First-principles data

CoCu (#51)
functional: SevenNet-l3i5 (machine-learned potential)
conventional cell volume: 45.92 Å³
number of atoms in the cell: 4

Mg2Si (Fm-3m)
functional: DFT (PBEsol)
conventional cell volume (12 atoms): 252.5 Å³

MgAgP (Pnma)
functional: DFT (PBE)
conventional cell volume (Z = 4): 212.6 Å³

AuAgCs2Br6 (#139)
functional: MACE-MPA-0 (machine-learned potential)
conventional cell volume: 740.7 Å³
number of formula units Z: 2

NpLaO2I2 (#99)
functional: r²SCAN+rVV10
conventional cell volume: 153.2 Å³
number of atoms in the cell: 6

SnGeS2 (#166)
functional: DFT (PBE)
conventional cell volume (hexagonal axes): 268.2 Å³
number of atoms in the cell: 12

V3Al3O8 (#166)
functional: DFT (r2SCAN)
conventional cell volume (hexagonal axes): 408.7 Å³
number of formula units Z: 3

Mn2Ba2As2N (#12)
functional: DFT (PBEsol)
conventional cell volume: 279.4 Å³
number of formula units Z: 2